Simulation summary

Crystal; Symmetry; System; Functional; Remark; Energy of N2's fragments side by side in r2SCAN [eV]
Ca2Mg2Zn15; R-3m; (0001) surface; r2SCAN meta-GGA; on the CaZn6 side of (0001), next to Ca, Mg and Zn; -0.53